Computed values

## ZnPtSb (F4̄3m)
PET-MAD-S 1.6 (machine-learned potential) results
cell volume V (Z = 4): 236.5 Å³
volume per atom: 19.71 Å³

## K2CuScF6 (Fm-3m)
r²SCAN results
cell volume V: 590.0 Å³
number of atoms in the cell: 40

## AlRhF₆ (R3̄)
r²SCAN results
cell volume V (hexagonal axes, Z = 3): 266.0 Å³
volume per atom: 11.09 Å³

## TaCN3 (R-3)
r²SCAN+rVV10 results
cell volume V (hexagonal axes): 932.4 Å³
number of formula units Z: 18

## Nb₄CoIr₃Pb₄ (P4̄3m)
HISS results
cell volume V (Z = 1): 235.3 Å³

## Ti₃VMo₄Pd₄ (I4mm)
r²SCAN-L results
cell volume V (24 atoms): 370.7 Å³
volume per atom: 15.45 Å³

## Cs2KLuCl6 (Fm-3m)
r²SCAN results
cell volume V: 1363 Å³
number of atoms in the cell: 40

## hcp barium (P6₃/mmc)
RPBE results
cell volume V: 115.7 Å³
number of atoms in the cell: 2
volume per atom: 57.84 Å³

## HPOF₂ (Pbca)
r²SCAN+rVV10 results
cell volume V: 514.0 Å³
number of atoms in the cell: 40
volume per atom: 12.85 Å³

## LiSn₃SbTe₅ (R3m)
r²SCAN+rVV10 results
cell volume V (hexagonal axes): 916.8 Å³
number of atoms in the cell: 30

## Mn2SeTe (P3m1)
GGA-PBE results
remark: not the ground state
cell volume V: 116.2 Å³
number of formula units Z: 1

## InAl₄GaN₆ (Cm)
PET-OMAD-S (machine-learned potential) results
cell volume V (24 atoms): 272.2 Å³

## Ti₆Al₂C (Fm3̄m)
r²SCAN results
cell volume V: 556.9 Å³
number of formula units Z: 4
volume per atom: 15.47 Å³

## K₃ScBr₆ (P2₁/c)
r²SCAN+rVV10 results
cell volume V (20 atoms): 658.8 Å³
volume per atom: 32.94 Å³

## Fe₃NiAs₄ (Pm)
r²SCAN results
cell volume V (8 atoms): 112.3 Å³
volume per atom: 14.04 Å³

## Ti₄InP₃ (P6₃/mmc)
MACE-MPA-0 (machine-learned potential) results
cell volume V: 263.2 Å³
number of atoms in the cell: 16
volume per atom: 16.45 Å³

## BiSbSeTe₂ (C2)
GGA-PBEsol results
cell volume V (20 atoms): 610.1 Å³

## Zr₃Si₃N₈ (Pm)
PET-OMat-S (machine-learned potential) results
cell volume V (14 atoms): 190.4 Å³
volume per atom: 13.60 Å³

## Mg₆GeO₈ (Fm3̄m)
SCAN+rVV10 results
cell volume V: 580.5 Å³
number of atoms in the cell: 60

## L12 HfIr₃
r²SCAN results
cell volume V (Z = 1): 61.12 Å³
volume per atom: 15.28 Å³

## Sr₃Y₂Sb₄ (R3)
r²SCAN results
cell volume V (hexagonal axes): 2703 Å³
number of formula units Z: 9

## Sn₂GeSiO₈ (C2/m)
GGA-PBEsol results
cell volume V (24 atoms): 248.6 Å³

## GeSiO₄ (C222₁)
GGA-PBE results
cell volume V (24 atoms): 367.3 Å³

## KNbO3 (P4mm)
AM05 results
cell volume V (Z = 1): 64.71 Å³
volume per atom: 12.94 Å³

## Pu₂BrCl₄ (R3̄m)
r²SCAN+rVV10 results
cell volume V (hexagonal axes, 21 atoms): 605.0 Å³

## Tl₂BaO₂ (R3̄m)
r²SCAN+U+rVV10 results
cell volume V (hexagonal axes): 333.6 Å³
number of formula units Z: 3

## PbSn3Nb4O12F4 (P-1)
r²SCAN+rVV10 results
cell volume V: 666.7 Å³
number of atoms in the cell: 48
volume per atom: 13.89 Å³

## Zr2NbH2 (I4/mmm)
r²SCAN results
cell volume V (10 atoms): 139.3 Å³

## Li₂AgPd (Fm3̄m)
DFT-LDA results
cell volume V: 209.1 Å³
number of formula units Z: 4
volume per atom: 13.07 Å³

## NiPtAl₂ (I4̄m2)
HSEsol results
cell volume V: 103.4 Å³
number of atoms in the cell: 8
volume per atom: 12.93 Å³

## silver aluminum selenide (AgAlSe₂) (P3m1)
r²SCAN results
cell volume V (Z = 1): 85.48 Å³

## Cs4Sb2O5 (Cm)
LAK results
cell volume V (Z = 2): 608.8 Å³